Calculated properties

Mg2BaSe3 (space group Cmc21); DFT (PBEsol); magnetic moment: 0.0 μB per atom
La2PbI2 (space group R-3m); rev-vdW-DF2; magnetic moment: 0.0 μB per atom
Al2PaYC3 (space group Cm); r2SCAN meta-GGA; magnetic moment: 0.0 μB per atom
Be6Li6K8SiF30 (space group Pm-3); r²SCAN+rVV10; magnetic moment: 0.0 μB per atom
CrCaN (space group P42/mmc); r2SCAN meta-GGA; magnetic moment: 0.0 μB per atom
CaCd2As2 (space group P-3m1); r2SCAN meta-GGA; magnetic moment: 0.0 μB per atom
BeO2H2 (space group P-3m1); r²SCAN+rVV10; magnetic moment: 0.0 μB per atom
Ag3CuF6 (space group P21/c); r²SCAN+rVV10; magnetic moment: 0.2 μB per atom
Hg3MgSe4 (space group I-42m); r²SCAN+rVV10; magnetic moment: 0.0 μB per atom
Ti6OsGe (space group Pm-3); r2SCAN meta-GGA; magnetic moment: 0.5 μB per atom
CdMgCs2H6 (space group Fm-3m); PBE0; magnetic moment: 0.0 μB per atom
PbAuBa (space group P-6m2); DFT-LDA; magnetic moment: 0.0 μB per atom
CdMgLi2 (space group F-43m); r2SCAN meta-GGA; magnetic moment: 0.0 μB per atom
La3Ir4Si4 (space group Immm); DFT (PBE); magnetic moment: 0.0 μB per atom
HgCa2As2 (space group Cmc21); HSE06 hybrid DFT; magnetic moment: 0.0 μB per atom
IrLaO3 (space group Cmcm); r2SCAN meta-GGA; magnetic moment: 0.0 μB per atom
K2SnS3 (space group Cmcm); r²SCAN+rVV10; magnetic moment: 0.0 μB per atom
CuLiTeBr6 (space group R3); r²SCAN+D4; magnetic moment: 0.0 μB per atom
Al6Li5H4 (space group P-3m1); r²SCAN+rVV10; magnetic moment: 0.0 μB per atom
Ba2SbVO6 (space group Pm); HSE06 hybrid DFT (remark: doubtful: the k-mesh, or the interpolation on it, may be too coarse); magnetic moment: 0.1 μB per atom
CsCd5Tl4 (space group P6mm); r2SCAN meta-GGA; magnetic moment: 0.0 μB per atom
NbZrTe2 (space group P-6m2); r²SCAN+rVV10; magnetic moment: 0.0 μB per atom
IrNiFe2 (space group P4/mmm); r2SCAN meta-GGA (remark: the magnetic order is undecided); magnetic moment: 2.0 μB per atom
MgNiO2 (space group P4/mmm); DFT (PBEsol) (remark: doubtful); magnetic moment: 0.1 μB per atom